PtSnTe (space group Pca2_1), hydrogen interstitial
functional: HSE06
(0/+) level relative to the valence band maximum: 0.17 eV
(0/+) level's depth below the conduction band minimum: 0.00 eV

KSi2P3 (space group C2/c), silicon on the phosphorus site, Wyckoff position 8f (0.13, 0.19, 0.32)
functional: DD-RSH-CAM
(0/+) level relative to the valence band maximum: 0.45 eV
(0/+) level's depth below the conduction band minimum: 1.45 eV
(−/0) level relative to the valence band maximum: 1.16 eV
(−/0) level's depth below the conduction band minimum: 0.74 eV

CuPt-ordered In0.5Ga0.5P (space group R3m), phosphorus on the gallium site
functional: r2SCAN with HSE06 band edges
(+/2+) level relative to the valence band maximum: 0.55 eV
(+/2+) level's depth below the conduction band minimum: 0.94 eV
(0/+) level relative to the valence band maximum: 0.85 eV
(0/+) level's depth below the conduction band minimum: 0.64 eV

silicon (Si), germanium substitutional adjacent to the carbon interstitial
functional: HSE06
(0/+) level relative to the valence band maximum: 0.33 eV
(0/+) level's depth below the conduction band minimum: 0.82 eV
(−/0) level relative to the valence band maximum: 1.02 eV
(−/0) level's depth below the conduction band minimum: 0.12 eV